First-principles data

## GaAg (space group P-6m2)
PBEsol results
lowest ω_opt(Γ) (< 0 if imaginary): 81.72 cm⁻¹
mean linear thermal expansivity at room temperature: 23.00 ppm/°C
linear thermal expansion coefficient perpendicular to the c axis at room temperature: 23.87 ppm/°C
linear thermal expansion coefficient parallel to the c axis at room temperature: 21.25 ppm/°C
thermodynamic Grüneisen parameter γth at room temperature: 2.648
constant-pressure heat capacity (Cp) at room temperature: 51.78 J/(mol K)

## InZrHf4 (space group C2/m)
r2SCAN results
energy above the convex hull: 85 meV/atom
atomization energy per atom: 5.65 eV per atom
DOS at the Fermi level: 1.03 per eV per atom
bare electronic specific heat coefficient γ: 14.64 mJ/(mol K²)
ρ: 11.47 g cm⁻³
SOC-corrected formation energy: -0.067 eV per atom

## Pd6MnTe (space group P4/mmm)
r2SCAN results
energy above the convex hull: 51 meV/atom
atomization energy per atom: 4.05 eV per atom
DOS at the Fermi level: 0.66 per eV per atom
bare electronic specific heat coefficient γ: 12.40 mJ/(mol K²)
ρ: 10.82 g cm⁻³
SOC-corrected formation energy: -0.277 eV per atom

## NaGeO5As (space group C2/c)
r2SCAN results
vibrational entropy at 50 K: 5.6 J/(mol K)
vibrational entropy at 100 K: 29.6 J/(mol K)
vibrational entropy at 200 K: 88.8 J/(mol K)
vibrational entropy at 298 K: 140.0 J/(mol K)
vibrational entropy at 600 K: 256.0 J/(mol K)
vibrational entropy at 1000 K: 351.2 J/(mol K)

## Cu6Ni6Sc (space group Immm)
r2SCAN results
energy above the convex hull: 63 meV/atom
atomization energy per atom: 4.32 eV per atom
DOS at the Fermi level: 0.60 per eV per atom
bare electronic specific heat coefficient γ: 18.3 mJ/(mol K²)
ρ: 8.37 g cm⁻³

## W2VNb6 (space group C2/m)
r2SCAN results
energy above the convex hull: 50 meV/atom
atomization energy per atom: 6.57 eV per atom
DOS at the Fermi level: 1.10 per eV per atom
bare electronic specific heat coefficient γ: 23.22 mJ/(mol K²)
ρ: 10.63 g cm⁻³
SOC-corrected formation energy: 0.015 eV per atom

## CrBiS2 (space group R-3m)
r2SCAN results
energy above the convex hull: 0.0 meV/atom
atomization energy per atom: 3.68 eV per atom
DOS at the Fermi level: 0.13 per eV per atom
bare electronic specific heat coefficient γ: 1.20 mJ/(mol K²)
ρ: 6.16 g cm⁻³
SOC-corrected formation energy: -0.740 eV per atom

## Ni2ZnSe3 (space group P-3m1)
r2SCAN results
energy above the convex hull: 194 meV/atom
atomization energy per atom: 3.38 eV per atom
DOS at the Fermi level: 0.17 per eV per atom
bare electronic specific heat coefficient γ: 2.40 mJ/(mol K²)
ρ: 6.65 g cm⁻³

## CuBaSb2 (space group Cmcm)
r2SCAN+rVV10 results
energy above the convex hull: 12 meV/atom
atomization energy per atom: 3.66 eV per atom
DOS at the Fermi level: 0.28 per eV per atom
bare electronic specific heat coefficient γ: 2.64 mJ/(mol K²)
ρ: 6.72 g cm⁻³
SOC-corrected formation energy: -0.676 eV per atom

## AuMn2Zr6 (space group Immm)
r2SCAN results
energy above the convex hull: 118 meV/atom
atomization energy per atom: 5.00 eV per atom
DOS at the Fermi level: 0.90 per eV per atom
bare electronic specific heat coefficient γ: 19.17 mJ/(mol K²)
ρ: 7.67 g cm⁻³
SOC-corrected formation energy: -0.118 eV per atom

## CrNi2S4 (space group Imma)
r2SCAN results
energy above the convex hull: 20 meV/atom
atomization energy per atom: 4.19 eV per atom
DOS at the Fermi level: 0.36 per eV per atom
bare electronic specific heat coefficient γ: 5.95 mJ/(mol K²)
ρ: 4.43 g cm⁻³

## Ba2Ag3GaGe4 (space group P-4m2)
r2SCAN results
energy above the convex hull: 71 meV/atom
atomization energy per atom: 3.44 eV per atom
DOS at the Fermi level: 0.42 per eV per atom
bare electronic specific heat coefficient γ: 9.9 mJ/(mol K²)
ρ: 6.93 g cm⁻³

## CoY2La2 (space group C2/m)
r2SCAN results
energy above the convex hull: 75 meV/atom
atomization energy per atom: 4.14 eV per atom
DOS at the Fermi level: 1.16 per eV per atom
bare electronic specific heat coefficient γ: 13.70 mJ/(mol K²)
ρ: 5.53 g cm⁻³

## Al2GaZnAg (space group P21/m)
r2SCAN results
energy above the convex hull: 93 meV/atom
atomization energy per atom: 2.80 eV per atom
DOS at the Fermi level: 0.28 per eV per atom
bare electronic specific heat coefficient γ: 3.25 mJ/(mol K²)
ρ: 5.84 g cm⁻³

## Mg3Si2 (space group P43212)
r2SCAN results
energy above the convex hull: 175 meV/atom
atomization energy per atom: 2.90 eV per atom
DOS at the Fermi level: 0.26 per eV per atom
bare electronic specific heat coefficient γ: 3.05 mJ/(mol K²)
ρ: 2.29 g cm⁻³

## (0 0 1)-oriented Ni5Pd2Co surface (space group Immm), 15.0 Å film
PBEsol+DMFT results
electronic specific-heat coefficient γ: 194.40 mJ/(mol K²)

## TaNi4P2 (space group P42/mnm), (001) surface, 5.2 Å film
PBEsol+DMFT results
electronic specific-heat coefficient γ: 21.224 mJ/(mol K²)

## Na2GeS3 (space group P21/c)
r2SCAN results
vibrational entropy at 50 K: 22.2 J/(mol K)
vibrational entropy at 100 K: 67.8 J/(mol K)
vibrational entropy at 200 K: 142.2 J/(mol K)
vibrational entropy at 298 K: 194.4 J/(mol K)
vibrational entropy at 600 K: 294.0 J/(mol K)
vibrational entropy at 1000 K: 369.6 J/(mol K)

## WRhCoCu (space group F-43m)
PBEsol+DMFT results
electronic specific-heat coefficient γ: 14.912 mJ/(mol K²)

## Fe3Mn2 (space group Fmmm), at 12 GPa
PBEsol+DMFT results
electronic specific-heat coefficient γ: 89.45 mJ/(mol K²)

## CdCu2GeTeS3 (space group Cm)
r2SCAN results
vibrational entropy at 50 K: 40.8 J/(mol K)
vibrational entropy at 100 K: 105.6 J/(mol K)
vibrational entropy at 200 K: 208.8 J/(mol K)
vibrational entropy at 298 K: 280.0 J/(mol K)
vibrational entropy at 600 K: 414.4 J/(mol K)
vibrational entropy at 1000 K: 514.4 J/(mol K)

## Cu6TiNbTe8 (space group P-4m2)
r2SCAN+rVV10 results
energy above the convex hull: 8 meV/atom
atomization energy per atom: 3.88 eV per atom
DOS at the Fermi level: 0.63 per eV per atom
bare electronic specific heat coefficient γ: 23.8 mJ/(mol K²)
ρ: 6.28 g cm⁻³
SOC-corrected formation energy: -0.341 eV per atom

## In5Ti3 (space group Pmmm)
r2SCAN results
energy above the convex hull: 68 meV/atom
atomization energy per atom: 3.44 eV per atom
DOS at the Fermi level: 0.46 per eV per atom
bare electronic specific heat coefficient γ: 8.72 mJ/(mol K²)
ρ: 7.42 g cm⁻³

## Co2FeScC (space group P4/mmm)
PBEsol+DMFT results
electronic specific-heat coefficient γ: 20.435 mJ/(mol K²)